Simulation summary

Q: What does r²SCAN give for Hf2 Mn1 Pt1 (P4/mmm, tetragonal)?
A: The states at Fermi level with spin-orbit coupling is 0.40 per eV per atom and the cohesive energy with spin-orbit coupling is 5.71 eV/atom.

Q: What does HSE06 + spin-orbit coupling give for electrons as charge carriers in Ag1 Ga5 Te8 (C2, monoclinic)?
A: The Seebeck coefficient at 900 K (doping 1e+18 per cm³) is -324 μV/K, the Seebeck coefficient at 900 K (doping 1e+19 per cm³) is -284 μV/K and the Seebeck coefficient at 900 K (doping 1e+20 per cm³) is -137 μV/K.

Task: estimate the GGA-PBEsol result for Mg2 Sr1 Y1 (P4/mmm, tetragonal).
Answer: volume 30.5 Å³/atom

Task: estimate the optPBE-vdW result for Mo1 Ta7 (Cmmm, orthorhombic).
Answer: lowest optical phonon at the zone centre (negative if imaginary) 92.54 cm⁻¹